Calculations on SrGe$_{2}$B$_{2}$O$_{8}$ in Pnma with r2SCAN yield a wavenumber of the highest-lying longitudinal polar phonon of 1138 cm⁻¹.
Calculations on Li$_{3}$Cu$_{2}$W$_{4}$O$_{16}$ in P1 with r2SCAN yield a W–O nearest-neighbor distance of 1.75 Å, a Cu–O nearest-neighbor distance of 1.82 Å and a Li–O nearest-neighbor distance of 1.95 Å.
Calculations on SrIrCu$_{2}$ in R3m with r2SCAN yield a resistivity–mean free path product along the worst axis of 49.2 ×10⁻¹⁶ Ω m².
With r2SCAN, we obtain for Ca$_{3}$Ga$_{2}$O$_{6}$ in I4/mmm a Pugh ratio (K/G) of 2.66, a compressional wave velocity of 6.93 km/s, a shear wave velocity of 3.47 km/s, an average sound velocity of 3.89 km/s, a θ$_{Debye}$ of 503 K and an amorphous limit of the lattice thermal conductivity of 1.5 W m-1 K-1.